crystal	space group	theory	result
GaAl₃In₆P₁₀	Pm	r2SCAN meta-GGA	unit cell volume 470.3 Å³; number of formula units Z 1
PtRhVNb	Pmmm	r2SCAN meta-GGA	unit cell volume 59.76 Å³; number of formula units Z 1; volume per atom 14.94 Å³
Cu₂SrAs₂	P-3m1	r2SCAN meta-GGA	unit cell volume 103.1 Å³; number of atoms in the cell 5; volume per atom 20.63 Å³
Nb₃TaAs₂P₂	Cm	r2SCAN+rVV10	unit cell volume 267.9 Å³; number of formula units Z 2
NbCo2	Immm	PET-OMat-S (machine-learned potential)	unit cell volume 78.81 Å³; number of formula units Z 2; volume per atom 13.13 Å³
ZnCd₂Se₃	Imm2	r2SCAN meta-GGA	unit cell volume 319.8 Å³; number of atoms in the cell 12; volume per atom 26.65 Å³
AlPd₂	P6₃/mmc	PET-MAD-S 1.6 (machine-learned potential)	unit cell volume (6 atoms) 86.92 Å³; volume per atom 14.49 Å³
Hg2SnSiP4	I-4	r2SCAN+rVV10	unit cell volume 367.6 Å³; number of formula units Z 2
CuPt-type GaInAs₂	-	GGA-PBEsol	unit cell volume (hexagonal axes) 305.4 Å³; number of atoms in the cell 12
NaSiS₂	P2/m	r2SCAN+rVV10	unit cell volume 170.6 Å³; number of atoms in the cell 8; volume per atom 21.33 Å³
Eu2MgZn	Fm-3m	GGA-PBE	unit cell volume 463.0 Å³; number of formula units Z 4; volume per atom 28.94 Å³
SnNiOS	P-1	r2SCAN meta-GGA	unit cell volume 134.2 Å³; number of formula units Z 2; volume per atom 16.78 Å³
TiHf₃C₂Cl₄	P3m1	r2SCAN+rVV10	unit cell volume 171.6 Å³; number of formula units Z 1
AsI3	R-3	r2SCAN+D3(BJ)	unit cell volume (hexagonal axes, 24 atoms) 925.7 Å³
V₂Na₂MgBaO₈	P-3	DFT-LDA	unit cell volume 177.2 Å³; number of formula units Z 1
TaGe₂	P4/nmm	GGA-PBEsol	unit cell volume 99.89 Å³; number of formula units Z 2; volume per atom 16.65 Å³
Mo₅Al₃	Imm2	PET-OMAD-S (machine-learned potential)	unit cell volume 240.0 Å³; number of atoms in the cell 16; volume per atom 15.00 Å³
SmPO4	P21/c	revPBE+D3	unit cell volume (Z = 4) 287.3 Å³
AuNaK₂O	P4/mmm	GGA-PBEsol	unit cell volume 124.0 Å³; number of formula units Z 1
Y₂ErHoN₄	P2/m	r2SCAN meta-GGA	unit cell volume 115.2 Å³; number of atoms in the cell 8; volume per atom 14.40 Å³
Ga₃AlIn₂P₆	P1	r2SCAN meta-GGA	unit cell volume 263.8 Å³; number of formula units Z 1
Ca3In2O6	I4/mmm	DFT-LDA	unit cell volume 304.8 Å³; number of atoms in the cell 22; volume per atom 13.86 Å³
Sc4Al3N7	R3m	MACE-MPA-0 (machine-learned potential)	unit cell volume (hexagonal axes) 429.8 Å³; number of atoms in the cell 42
ZrSc₄O	C2/m	r2SCAN+rVV10	unit cell volume 235.8 Å³; number of formula units Z 2